First-principles data

time-dependent r²SCAN gives the tungsten rhenium boride WReB4 (Pmm2) a main peak position of the TDDFT energy-loss function of 26.7 eV.